[r²SCAN] NiScSi (space group C2/m): unit cell volume = 178.0 Å³, number of formula units Z = 4
[r²SCAN0] Mn5Si3O12 (space group Ia-3d): unit cell volume = 1626 Å³, number of formula units Z = 8
[GGA-PBE] alpha-Al: unit cell volume = 65.75 Å³, number of atoms in the cell = 4
[r²SCAN] BiCd2Ag3O6 (space group C2/m): unit cell volume = 376.7 Å³, number of atoms in the cell = 24, volume per atom = 15.70 Å³
[r²SCAN+rVV10] SnIn2CdAg2 (space group Fmm2): unit cell volume (24 atoms) = 522.5 Å³
[HSE] GaBaSiF (space group P4/nmm): unit cell volume (8 atoms) = 174.7 Å³
[r²SCAN] BiAuNa2 (space group P63/mmc): unit cell volume (8 atoms) = 212.5 Å³, volume per atom = 26.56 Å³
[r²SCAN+rVV10] ThBaTe4 (space group P-1): unit cell volume (Z = 2) = 401.9 Å³
[GGA-PBE] TiW2Al (space group Fm-3m): unit cell volume (16 atoms) = 251.4 Å³
[r²SCAN] PbPd2Ac2 (space group P4/mbm): unit cell volume (10 atoms) = 276.4 Å³
[GGA-PBEsol] KMoO3F (space group Pnma): unit cell volume = 377.0 Å³, number of formula units Z = 4
[r²SCAN] CdCuAgSiTe4 (space group I-4): unit cell volume = 474.2 Å³, number of atoms in the cell = 16
[SevenNet-l3i5 (machine-learned potential)] ordered Cd0.25Zn0.75Te (space group P-43m): unit cell volume (8 atoms) = 249.5 Å³
[r²SCAN+D3] GaBaSiH (space group P3m1): unit cell volume (4 atoms) = 81.52 Å³, volume per atom = 20.38 Å³
[DFT-LDA] AlLu3 (space group Pm-3m): unit cell volume = 90.51 Å³, number of atoms in the cell = 4
[r²SCAN] BaSrCa2Rh (space group P4/mmm): unit cell volume (5 atoms) = 199.1 Å³